First-principles data

According to r²SCAN, BaSr₂H₃O₃Br₃ (R3, no. 146) has a volume per atom of 20.5 Å3/atom.
According to DD-RSH-CAM, a hydrogen interstitial (Hᵢ) in thorium nitride iodide (P4/nmm, no. 129) has a (+/-) thermodynamic transition level above the valence band edge of 2.83 eV and a (+/-) thermodynamic transition level below the conduction band edge of 1.46 eV.
According to r²SCAN, Au₃SiBi (Pmn2₁, no. 31) has a formation energy from the elements of 0.04 eV per atom.
According to r²SCAN, BaThCuZnSi₂ (P2₁/m, no. 11) has a volume per atom of 23.3 Å3/atom.
At the r2SCAN+SOC level, the (001) surface of Ti3Rh2Pt2 (C2/m) (18.8 Å film) shows a work function Φ of 4.44 eV.
At the r²SCAN level, Y₃FeZn (C2/m, no. 12) shows a volume per atom of 25.1 Å3/atom.
According to r2SCAN+rVV10, amorphous 70.2ZnO-23.4SiO₂-6.4Ga₂O₃ (mol%) (remark: a learned potential made the glass) has a mass density of 4.62 g/cm3.
According to r²SCAN, Sc2ZrRh3Ge3 (Amm2) has a shear modulus μ of 77.2 GPa, an E of 200 GPa, a Poisson ratio of 0.30, a ρ of 7.92 g/cm3, a modulus of hydrostatic compression of 164 GPa and a universal anisotropic index of 0.12.
According to mBEEF, a magnesium atom occupying an aluminum lattice site (Mg_Al) in Ga₂AlN₂As (Imm2, no. 44) (1/5 substitution) (remark: doubtful: it includes the strain energy of another functional's geometry) has a substitution energy of -0.08 eV.
At the r2SCAN+rVV10 level, amorphous In57Ga43 oxide (remark: a learned potential made the glass) shows a Cahill minimum lattice thermal conductivity at 300 K of 0.94 W/m·K, a κ_min (Cahill-Pohl, high-T limit) of 1.1 W/m·K, a P-wave velocity VP of 5.15 km s⁻¹ and a shear wave speed of 2.63 km s⁻¹.
At the HSE06 level, a hydrogen interstitial (Hᵢ) in Ba₂ZrTiO₆ (Fm3̄m, no. 225) (remark: further charges may be stable) shows a (+/0) thermodynamic transition level above the valence band edge of 3.74 eV and a donor ionization energy (+/0) of 0.12 eV.
According to r²SCAN, SrScPt₂Cu (I4̄m2, no. 119) has a real relative permittivity (n² − k²) at 633 nm of -0.66 and an imaginary relative permittivity (2nk) at 633 nm of 14.